Simulation summary

## BaSnSi3O9 (P-6c2), O vacancy, site 6k at 0.42 0.28 0.25
HSE06 hybrid DFT results
remark: further charges may be stable
transition level above valence band (+2/0): 2.63 eV
transition level below conduction band (+2/0): 3.17 eV

## Ca4AsNTe (Cmcm)
r²SCAN and r²SCAN+rVV10 results
electronic permittivity: 7.03
ionic permittivity: 16.8
refractive index: 2.65
birefringence: 0.093
reflectance below the gap: 0.205
electronic polarisability: 27.2 Å³ per formula unit

## SrZnNiF6(10-10) surface (P-31c, #163), Zn (out of ZnNi) termination above half a plane of F, half a plane of F, Ni (out of ZnNi) and Sr2F4, from the bulk band edges
HSE06 hybrid DFT results
surface ionization energy: 8.01 eV

## Nb2Pd (P4/nmm)
r2SCAN meta-GGA results
unscreened plasma energy of free electrons: 4.97 eV
least unscreened plasma energy over polarisations: 4.06 eV
lowest plasmon: 10.55 eV
plasmonic quality −ε1/ε2 at 633 nm: 0.01
sunlight absorbed by an opaque piece: 37 %
daylight through a 10 nm film: 15 %

## PdPtNi6 (P-6m2), spins ferromagnetic
DFT (PBEsol) results
density of states within about 0.2 eV of the Fermi level: 1.858 states/eV per atom
spin polarisation near the Fermi level: -80.11 %
largest spin moment on one atom: 0.699 μB

## tolbachite (CuCl2) (C2/m)
r²SCAN+rVV10 results
electron density of states mass: 14 m_e
effective density of conduction states at 300 K: 1.3e+21 per cm³
distance to the next conduction band of its spin: 0.06 eV
hole mass: 3.9 m_e
hole density of states mass: 7.6 m_e
effective density of valence states at 300 K: 5.2e+20 per cm³

## CoF2 (P42/mnm)
revPBE results
remark: in its own antiferromagnetic order
net magnetic moment: 0.00 μB per atom

## Y6SbS6 (R-3, #148)
r2SCAN meta-GGA results
contrast of the reflectance between polarisations at 555 nm: 1 points